Crystal & Symmetry & Case & Theory & Ionisation energy of the defect's deepest level with respect to the closer band edge [eV] \\
\hline
Bi3O2Se3 & I4/mmm, no. 139 & Co interstitial (Co_i) & r²SCAN+rVV10, against HSE06's band edges & 0.04 \\